Ca4DyO(BO3)3 [Cm] was studied in r2SCAN (remark: 4f levels left out), where its barrier height for polarisation switching, upper bound equals 404 meV atom⁻¹, its upper bound on the ideal switching field equals 234 MV/cm and its energy difference ΔE (non-polar reference minus polar structure) equals 404 meV atom⁻¹.